r²SCAN+rVV10 gives Tl2InUS4 (space group P2/m) a Fermi-level density of states g(EF) in the presence of SOC of 0.30 per eV per atom.

r²SCAN+rVV10 predicts that monoclinic NbTe3 (space group P21/m) has a Fermi-level density of states g(EF) in the presence of SOC of 0.35 per eV per atom.

r2SCAN gives Hf2Ni6Ga (space group P-3m1) a Fermi-level density of states g(EF) in the presence of SOC of 0.47 per eV per atom.

r²SCAN+rVV10 gives trigonal Ni2LaBaSb2 (space group P-3m1) a Fermi-level density of states g(EF) in the presence of SOC of 0.39 per eV per atom.